Co5 Fe6 W1 Y1 (Imm2)
functional: r²SCAN
states at the Fermi level: 0.64 per eV per atom

Ga2Te3 (Cc), Ga vacancy, site 4a at 0 0.09 0
functional: r2SCAN+rVV10 with HSE06 band edges
emission width at 300 K (hole capture at charge -3): 0.20 eV

Ga1 In1 O4 Zn1 (P2/m), complex formed by Si incorporated on the Ga sublattice and Hf incorporated on the In sublattice (SiGa–HfIn), ordered mixed crystal
functional: HSE
binding energy (positive if they attract) (Hf_In(+1) + Si_Ga(+1) → Hf_In–Si_Ga(+2)): -0.13 eV

Lu1 Mn2 Ru2 Sc1 Si4 (C222)
functional: r²SCAN
bulk modulus: 152 GPa

a-Si$_{0.51}$Al$_{0.49}$O$_x$N$_y$ (N/(N+O) = 0.31)
functional: r2SCAN+rVV10
remark: a learned potential made the glass
electronic dielectric constant: 3.05
static dielectric constant: 7.82

Mn1 O8 Se2 (C2/m), at a temperature of 300 K
functional: r2SCAN+rVV10
frequency below which heat is carried (90%): 422 cm-1

Gd1 Pd1 Sb2 (P4/nmm)
functional: r²SCAN
elastic constant (C11): 113 GPa
elastic constant (C12): 47.5 GPa
elastic constant (C13): 55.8 GPa
elastic constant (C33): 104 GPa
elastic constant (C44): 33.3 GPa
elastic constant (C66): 32.4 GPa

Mg1 N2 Zn2 (P$\bar{3}$m1)
functional: r²SCAN
density: 5.60 g/cm³
energy above competing phases: 30 meV/atom
cohesive energy: 3.17 eV/atom